Formula & Space group & Theory & Electron occupation of the 6p subshell per bismuth atom & Bi 6p-band center vs. VBM (occupied states) [eV] \\
\hline
rhombohedral Bi$_{2}$AuRb$_{5}$ & R$\bar{3}$m & r2SCAN+rVV10 & 4.5 & -0.82 \\